Computed values

Sr2FeAl3O8 (P21, #4) by r²SCAN+U => bulk modulus 77 GPa
CaPd3Ge2 (P6/mmm, #191) by r²SCAN => bulk modulus 117 GPa
Y3Pd2Cu (P4/mmm, #123) by PET-OMat-S (machine-learned potential) => bulk modulus 79 GPa
ZnMnSnO4 (P4122, #91) by r²SCAN+U => bulk modulus 154 GPa